Calculated properties

When Cd3BeTe4 in P-43m is calculated with strained cells' levels (r2SCAN, without spin-orbit coupling), the holes' deformation potential is 1.6 eV.